Simulation summary

ScNi4Cu [F-43m] by HSE06 hybrid DFT → volume of the unit cell 295.8 Å³, number of formula units Z 4
niobium vanadium nitride NbVN2 [Pmm2] by LAK → volume of the unit cell 40.56 Å³, number of formula units Z 1, volume per atom 10.14 Å³
V-phase AlSc2Si2 by GGA-PBEsol → volume of the unit cell (10 atoms) 169.8 Å³
Sn2SbCl [P-6m2] by DFT-LDA → volume of the unit cell 115.6 Å³, number of atoms in the cell 4
silver ruthenium fluoride AgRuF7 [P21/c] by r²SCAN+rVV10 → volume of the unit cell (Z = 4) 488.5 Å³, volume per atom 13.57 Å³
gadolinium iridium phosphide GdIr2P2 [P3221] by PBE+U → volume of the unit cell (Z = 3) 274.9 Å³, volume per atom 18.33 Å³
Ga2In2PSb3 [P3m1] by optB88-vdW → volume of the unit cell (8 atoms) 244.0 Å³, volume per atom 30.50 Å³
B2 ZnY by r2SCAN meta-GGA → volume of the unit cell (2 atoms) 45.14 Å³, volume per atom 22.57 Å³
Al3P2Sb [P3m1] by GGA-PBE → volume of the unit cell 142.0 Å³, number of formula units Z 1
nickel germanide Ni2Ge [P63/mmc] by DFT-LDA → volume of the unit cell (6 atoms) 67.14 Å³, volume per atom 11.19 Å³
calcium cadmium arsenide Ca2CdAs2 [Cm] by r²SCAN+rVV10 → volume of the unit cell (Z = 10) 1233 Å³
tantalum niobium oxide Ta3NbO10 [Pm] by GGA-PBEsol → volume of the unit cell 193.1 Å³, number of formula units Z 1